With DFT-r2SCAN, we obtain for Pd₆DyNaO₈ (Pm3̄, #200) (600 K) a frequency below which phonons contribute 50% of κL of 63 cm^-1 and a frequency below which phonons contribute 90% of κL of 173 cm^-1. Calculations on Ba3FeRhO6 (R-3c) (at 600 K) with r2SCAN+U yield a frequency below which phonons contribute 50% of κL of 58 cm^-1 and a frequency below which phonons contribute 90% of κL of 230 cm^-1. Calculations on CoBa₂SbO₆ (I4/mmm, #139) (300 K) with r2SCAN+U yield a frequency below which phonons contribute 50% of κL of 74 cm^-1 and a frequency below which phonons contribute 90% of κL of 260 cm^-1. With r2SCAN+rVV10, we obtain for SnZnBa₂S₅ (Cmc2₁, #36) (600 K) a frequency below which phonons contribute 50% of κL of 33 cm^-1 and a frequency below which phonons contribute 90% of κL of 94 cm^-1. Calculations on GaSb₃P₆O₂₄ (R3, #146) (600 K) with DFT-r2SCAN yield a frequency below which phonons contribute 50% of κL of 54 cm^-1 and a frequency below which phonons contribute 90% of κL of 232 cm^-1. With r2SCAN+U, we obtain for Cr(SO4)F (P-1) (at 600 K) a frequency below which phonons contribute 50% of κL of 87 cm^-1 and a frequency below which phonons contribute 90% of κL of 400 cm^-1. With DFT-r2SCAN, we obtain for ZnSb₂O₆ (P4₂/mnm, #136) (300 K) a frequency below which phonons contribute 50% of κL of 82 cm^-1 and a frequency below which phonons contribute 90% of κL of 193 cm^-1. Calculations on CuInAl4Se8 (C2) (at 600 K) with DFT-r2SCAN yield a frequency below which phonons contribute 50% of κL of 33 cm^-1 and a frequency below which phonons contribute 90% of κL of 56 cm^-1. Calculations on HfZnN₂ (P3m1, #156) (600 K) with DFT-r2SCAN yield a frequency below which phonons contribute 50% of κL of 72 cm^-1 and a frequency below which phonons contribute 90% of κL of 183 cm^-1. Calculations on Sb₄Te₃ (R3̄m, #166) (300 K) with r2SCAN+rVV10 yield a frequency below which phonons contribute 50% of κL of 39 cm^-1 and a frequency below which phonons contribute 90% of κL of 109 cm^-1. With DFT-r2SCAN, we obtain for YNaS₂ (R3̄m, #166) (600 K) a frequency below which phonons contribute 50% of κL of 82 cm^-1 and a frequency below which phonons contribute 90% of κL of 157 cm^-1. With DFT-r2SCAN, we obtain for MgCrSe2 (P4/mmm) (at 300 K) a frequency below which phonons contribute 50% of κL of 67 cm^-1 and a frequency below which phonons contribute 90% of κL of 131 cm^-1. Calculations on PdRb₂Te₂ (Immm, #71) (300 K) with r2SCAN+rVV10 yield a frequency below which phonons contribute 50% of κL of 31 cm^-1 and a frequency below which phonons contribute 90% of κL of 68 cm^-1. With DFT-r2SCAN, we obtain for BaMg(SO4)2 (R-3) (at 600 K) a frequency below which phonons contribute 50% of κL of 57 cm^-1 and a frequency below which phonons contribute 90% of κL of 195 cm^-1. With r2SCAN+U, we obtain for Pt₂PdFeO₆ (Cmmm, #65) (300 K) a frequency below which phonons contribute 50% of κL of 80 cm^-1 and a frequency below which phonons contribute 90% of κL of 186 cm^-1. Calculations on MgSnTeO6 (P321) (at 300 K) with DFT-r2SCAN yield a frequency below which phonons contribute 50% of κL of 60 cm^-1 and a frequency below which phonons contribute 90% of κL of 124 cm^-1. With DFT-r2SCAN, we obtain for rosiaite-type SrSb₂O₆ (300 K) a frequency below which phonons contribute 50% of κL of 77 cm^-1 and a frequency below which phonons contribute 90% of κL of 273 cm^-1. Calculations on Ba2TiO4 (P21/c) (at 300 K) with DFT-r2SCAN yield a frequency below which phonons contribute 50% of κL of 40 cm^-1 and a frequency below which phonons contribute 90% of κL of 289 cm^-1. Calculations on Na₂HPO₄·H₂O (P1̄, #2) (300 K) with DFT-r2SCAN yield a frequency below which phonons contribute 50% of κL of 57 cm^-1 and a frequency below which phonons contribute 90% of κL of 168 cm^-1. Calculations on ScPSe₂S₂ (P1̄, #2) (300 K) with r2SCAN+rVV10 yield a frequency below which phonons contribute 50% of κL of 34 cm^-1 and a frequency below which phonons contribute 90% of κL of 108 cm^-1. With r2SCAN+U, we obtain for double perovskite UCoSr₂O₆ (600 K) a frequency below which phonons contribute 50% of κL of 54 cm^-1 and a frequency below which phonons contribute 90% of κL of 481 cm^-1. Calculations on Pt₂La₂O₇ (Fd3̄m, #227) (300 K) with DFT-r2SCAN yield a frequency below which phonons contribute 50% of κL of 49 cm^-1 and a frequency below which phonons contribute 90% of κL of 166 cm^-1. Calculations on Ba3WO6 (R-3) (at 600 K) with DFT-r2SCAN yield a frequency below which phonons contribute 50% of κL of 35 cm^-1 and a frequency below which phonons contribute 90% of κL of 115 cm^-1. With r2SCAN+U, we obtain for Mn4Nb2O9 (P-3c1) (at 600 K) a frequency below which phonons contribute 50% of κL of 64 cm^-1 and a frequency below which phonons contribute 90% of κL of 179 cm^-1. With DFT-r2SCAN, we obtain for SnCuLa₃S₇ (P6₃, #173) (300 K) a frequency below which phonons contribute 50% of κL of 35 cm^-1 and a frequency below which phonons contribute 90% of κL of 74 cm^-1.